First-principles data

crystal, symmetry, functional, result
AlC₄N₁₄NaOSi₆, "P2₁, #4", PBE0, unit-cell volume 724.1 Å³; number of atoms in the cell 54; volume per atom 13.41 Å³
Br₃ISiSr₄, "C2/m, #12", r2SCAN, unit-cell volume (Z = 4) 1355 Å³
CNNb₂, "P4/mmm, #123", r2SCAN, unit-cell volume 44.88 Å³; number of atoms in the cell 4
Al₃Cu₃Hf₃IrNi₂, "Imm2, #44", r2SCAN+rVV10, unit-cell volume (24 atoms) 345.8 Å³